SnSc2Se4 [R-3m]
functional: r2SCAN+rVV10
unit cell volume (hexagonal axes): 527.1 Å³
number of formula units Z: 3

bcc molybdenum
functional: SCAN
unit cell volume (2 atoms): 31.06 Å³
volume per atom: 15.53 Å³

SnGe2Si [Cmcm]
functional: r²SCAN
unit cell volume: 399.2 Å³
number of formula units Z: 4

CuSr [Pm-3m]
functional: HSE06
unit cell volume: 56.44 Å³
number of atoms in the cell: 2

Au$_2$CsP [Cmcm]
functional: MACE-MPA-0 (machine-learned potential)
unit cell volume (16 atoms): 531.8 Å³
volume per atom: 33.24 Å³

Cu$_2$TeBr$_6$ [R-3]
functional: rev-vdW-DF2
unit cell volume (hexagonal axes, Z = 3): 761.3 Å³

NiRu$_2$Si$_6$ [Immm]
functional: PBE
unit cell volume (18 atoms): 258.6 Å³
volume per atom: 14.37 Å³

HgLaSi [P6$_3$/mmc]
functional: r²SCAN
unit cell volume: 149.1 Å³
number of atoms in the cell: 6
volume per atom: 24.85 Å³

InGa2N3 [P3m1]
functional: SCAN0
unit cell volume (12 atoms): 149.9 Å³

Al$_3$GaSc$_2$N$_6$ [C2/m]
functional: PBE
unit cell volume (24 atoms): 232.8 Å³

HgPb$_3$S$_3$Se [R3m]
functional: PBEsol
unit cell volume (hexagonal axes): 596.2 Å³
number of atoms in the cell: 24
volume per atom: 24.84 Å³

arsenic(V) sulfide [C2/m]
functional: rev-vdW-DF2
unit cell volume (Z = 2): 323.7 Å³

GaAlCu$_2$O$_4$ [P-3m1]
functional: rSCAN
unit cell volume: 83.94 Å³
number of atoms in the cell: 8
volume per atom: 10.49 Å³

NiAs-type chromium(II) telluride
functional: vdW-DF-cx
unit cell volume: 91.45 Å³
number of formula units Z: 2

AlAg$_3$Ni [Cm]
functional: EAM (force field)
unit cell volume: 159.2 Å³
number of formula units Z: 2

Al$_3$CuLa [I4mm]
functional: PBE
unit cell volume (Z = 2): 198.0 Å³

NiMoAl$_2$ [Cmmm]
functional: HISS
unit cell volume (8 atoms): 105.7 Å³

Ga$_3$NPAs [P3m1]
functional: LDA
unit cell volume: 106.4 Å³
number of formula units Z: 1
volume per atom: 17.73 Å³

Al$_4$SbAs$_3$ [P-43m]
functional: r²SCAN
unit cell volume: 195.6 Å³
number of formula units Z: 1

Ga$_3$PtMg$_3$Ge$_2$ [P-62m]
functional: PET-OMAD-S (machine-learned potential)
unit cell volume (9 atoms): 158.2 Å³

Zn2Sn2S3Se [Cm]
functional: HISS
unit cell volume: 399.5 Å³
number of formula units Z: 2

BaZrSe3 [P63]
functional: r²SCAN
unit cell volume (Z = 6): 888.3 Å³
volume per atom: 29.61 Å³

TmGdFe2Ni8 [Pmm2]
functional: PBE+U
unit cell volume (Z = 1): 165.5 Å³

Sn$_2$SiTe$_3$S [Cm]
functional: PET-OMat-S (machine-learned potential)
unit cell volume: 512.8 Å³
number of atoms in the cell: 14

TiBeCa$_2$O$_5$ [Imma]
functional: r²SCAN
unit cell volume: 391.3 Å³
number of atoms in the cell: 36

Pt5Se4 [P21/c]
functional: r2SCAN-L
unit cell volume (18 atoms): 346.7 Å³
volume per atom: 19.26 Å³

In$_6$AgAu [R-3m]
functional: PET-OMat-S (machine-learned potential)
unit cell volume (hexagonal axes, Z = 3): 639.8 Å³

Co$_5$LaCa$_4$ [P2$_1$/m]
functional: PBE
unit cell volume: 451.0 Å³
number of atoms in the cell: 20

PbRhSr [C2/m]
functional: r²SCAN
unit cell volume: 323.5 Å³
number of formula units Z: 4

Bi$_3$Pt$_2$Ba$_3$ [Cm]
functional: r²SCAN
unit cell volume: 561.0 Å³
number of atoms in the cell: 16

Fe$_2$BiTiO$_6$ [R3]
functional: PET-OMat-S (machine-learned potential)
remark: not the ground state
unit cell volume (hexagonal axes): 364.6 Å³
number of formula units Z: 3

InTl$_2$SbBr$_6$ [R3]
functional: r2SCAN+rVV10
unit cell volume (hexagonal axes, 30 atoms): 1026 Å³